## monoclinic Au1 K1 Na1 P1 (space group P21/m, #11)
r²SCAN+rVV10 results
field gradient Vzz (K): 1.53 ×10²¹ V/m²
field gradient's asymmetry (K): 0.61
quadrupole coupling size (K): 2.22 MHz
highest NQR line (K): 1.18 MHz
field gradient Vzz (Na): -0.65 ×10²¹ V/m²
field gradient's asymmetry (Na): 0.22

## HfS1.778Se0.222 (space group P-3m1, #164), random solid solution
hybrid DFT (HSE06) results
theoretical band gap: 1.74 eV

## tetragonal Fe2 Ni1 Pd1 (space group I4/mmm, #139)
DFT (r2SCAN) results
reflectance (450 nm): 57 %
reflectance (550 nm): 61 %
reflectance (633 nm): 63 %
reflectance (650 nm): 63 %

## cubic Br12 Cs4 K1 Mn3 (space group Im-3m, #229)
r²SCAN+U+rVV10 results
theoretical whole band gap of the insulating spin: 3.91 eV

## Sr3Cu2Ga7 (space group R-3m)
DFT (r2SCAN) results
energy of formation: -0.38 eV/atom

## orthorhombic Ag3 Pd1 Zn4 (space group Pmna, #53)
DFT (r2SCAN) results
states at the Fermi level per eV per atom of its element (Pd 4d): 0.17
states at the Fermi level per eV per atom of its element (Ag 4d): 0.040
states at the Fermi level per eV per atom of its element (Zn 3d): 0.005

## orthorhombic Al3 Ti2 W1 (space group Cmmm, #65)
HSEsol+SOC results
volume: 15.3 Å³/atom

## rhombohedral Al2 Mg1 O6 Pb1 (space group R3, #146)
DFT-PBEsol results
volume: 10.1 Å³/atom

## Ruddlesden–Popper K3Cd2F7 (space group I4/mmm, #139)
r²SCAN + spin-orbit coupling results
valence spin splitting: 0.00 meV
valence spin splitting coefficient α: 0.00 eV Å
conduction spin splitting: 0.00 meV
conduction spin splitting coefficient α: 0.00 eV Å

## monoclinic Cd2 Te3 Zn1 (space group Cc, #9)
r²SCAN+rVV10 results
elastic constant (C11): 72.2 GPa
elastic constant (C12): 34.8 GPa
elastic constant (C13): 29.7 GPa
elastic constant (C22): 72.8 GPa
elastic constant (C23): 30.2 GPa
elastic constant (C33): 75.9 GPa

## HfTe3 (space group P21/m)
r²SCAN+rVV10, from the Fermi surface results
mean plasma frequency: 3.61 eV

## trigonal Ba1 O6 Pb1 S1 (space group P312, #149)
HISS+SOC results
remark: without LO-TO splitting
top optical phonon: 792 cm-1

## monoclinic Fe2 Ga1 O4 (space group C2/c, #15)
r²SCAN+U results
gap slope with pressure: -7.6 meV/GPa
theoretical gap slope with log volume: 1.49 eV
theoretical least direct gap slope with log volume: 1.28 eV
log moment slope with log volume: 0.05
hydrostatic bulk modulus: 197 GPa

## inverse spinel Mg2SnO4 (space group Imma, #74)
r²SCAN+U, scaled to measurement results
energy of Mn²⁺'s emission from r2SCAN+U: 2.57 eV

## tetragonal Ag2 Ga1 In1 S4 (1 0 1) surface (space group I-4, #82), outermost layer S, subsurface In and, on the other side, outermost layer Ag, subsurface S and Ag
DFT (r2SCAN) results
mean surface energy: 0.45 J/m²
mean tensile surface stress averaged over directions: -0.1 N/m

## hexagonal Ba1 Ni1 (space group P63/mmc, #194)
DFT (r2SCAN) results
lowest optical phonon at the zone centre (negative if imaginary): 41.45 cm⁻¹